First-principles data

Crystal & Space group & Theory & Conventional cell volume (10 atoms) [Å³] \\
\hline
thorium ruthenium silicide ThRu$_{2}$Si$_{2}$ & I4/mmm, tetragonal & r2SCAN meta-GGA & 172.6 \\